Simulation summary

rhombohedral Cs₂RbMg₃H₉ (R3̄m), under uniaxial strain of -3% in the [112̄0] direction, other dimensions fixed by PBEsol => ΔE vs. the undeformed cell 2.421 meV/atom, longitudinal stress in uniaxial tension (+) or compression (−) -1.710 GPa
cubic hafnium(IV) nitride (I4̄3d), (110) biaxial strain, ε = -3% by PET-MAD-S 1.6 (machine-learned potential) => ΔE vs. the undeformed cell 21.18 meV/atom, avg. in-plane stress (+ = tension) -10.53 GPa
rhombohedral ordered Mg₀.₅Zn₀.₅Se (R3m), (0001) biaxial strain, ε = -1.2% by SevenNet-l3i5 (machine-learned potential) => ΔE vs. the undeformed cell 1.968 meV/atom, avg. in-plane stress (+ = tension) -1.045 GPa
tetragonal SrCdBiF (P4/nmm), uniaxial strain ε = -1% along [110] by r²SCAN => ΔE vs. the undeformed cell 0.331 meV/atom, longitudinal stress in uniaxial tension (+) or compression (−) -0.431 GPa
hexagonal lithium antimonide (P6₃/mmc), (0001) biaxial strain, ε = +3.6% by optB88-vdW => ΔE vs. the undeformed cell 12.57 meV/atom, avg. in-plane stress (+ = tension) 2.572 GPa
wurtzite Si₀.₅Ge₀.₅ (P6₃mc), shear strain of +3.6% between the [112̄0] and [0001] directions by PET-OMat-S (machine-learned potential) => ΔE vs. the undeformed cell 3.946 meV/atom, shearing stress 1.606 GPa
monoclinic NaAgF₂ (P2₁/m), uniaxial strain ε = +2% along [100] by LDA => ΔE vs. the undeformed cell 1.269 meV/atom, longitudinal stress in uniaxial tension (+) or compression (−) 1.635 GPa
rhombohedral LaYScAlO₆ (R3), uniaxial strain ε = -0.5% along [112̄0] by r²SCAN => ΔE vs. the undeformed cell 0.253 meV/atom, longitudinal stress in uniaxial tension (+) or compression (−) -1.138 GPa
tetragonal ordered Rb₀.₅K₀.₅LiSe (P4mm), (110) biaxial strain, ε = -3% by PBEsol => ΔE vs. the undeformed cell 8.973 meV/atom, avg. in-plane stress (+ = tension) -1.989 GPa
orthorhombic ordered Cs₀.₅Li₀.₅CuBr₂ (I222), uniaxial strain ε = -0.5% along [100] by vdW-DF3-opt1 => ΔE vs. the undeformed cell 0.060 meV/atom, longitudinal stress in uniaxial tension (+) or compression (−) -0.076 GPa
tetragonal Sr₂Sc₂O₅ (P4/mmm), uniaxial strain ε = -1% along [100] by rigid-ion Morse (force field) => ΔE vs. the undeformed cell 0.466 meV/atom, longitudinal stress in uniaxial tension (+) or compression (−) -0.987 GPa
rhombohedral CsInI₃ (R3̄), (0001) biaxial strain, ε = +1.5% by CHGNet 0.3.0 (machine-learned potential) => ΔE vs. the undeformed cell 0.572 meV/atom, avg. in-plane stress (+ = tension) 0.127 GPa
FrCsPb2F6 (Fm-3m), -1.6% biaxial strain in the (111) plane by PET-MAD-S 1.6 (machine-learned potential) => ΔE vs. the undeformed cell 1.830 meV/atom, avg. in-plane stress (+ = tension) -0.781 GPa
GaAlN2 (I-42d), +1.6% biaxial strain in the (100) plane by r²SCAN => ΔE vs. the undeformed cell 4.665 meV/atom, avg. in-plane stress (+ = tension) 4.330 GPa
changchengite (IrBiS), under uniaxial strain of -3.6% in the [001] direction, other dimensions fixed by r²SCAN => ΔE vs. the undeformed cell 23.32 meV/atom, longitudinal stress in uniaxial tension (+) or compression (−) -10.93 GPa
monoclinic Pb₂CdSnSe₂S₂ (Pm), +1.6% (100) biaxial strain, out-of-plane dimension fixed by MACE-MPA-0 (machine-learned potential) => ΔE vs. the undeformed cell 2.017 meV/atom, avg. in-plane stress (+ = tension) 0.586 GPa